DFT results

According to r2SCAN, the (112̄0) surface plane of Cu₄AgNi (P3̄m1, trigonal) (7.8 Å thick film) has a magnetic moment of 0.07 μB per atom.
At the SCAN level, Mg2Hf2Pd (I4/mmm) shows a calculated band gap of 0.00 eV.
At the r2SCAN+rVV10 level, Pr₇C₃I₁₀ (P1̄, triclinic) shows a mean Bader charge (Pr) of 1.62 e, a mean Bader charge (C) of -1.41 e and a mean Bader charge (I) of -0.71 e.
At the r2SCAN level, Tl₂TeO₃ (P3̄, trigonal) shows a magnetic moment of 0.00 μB per atom.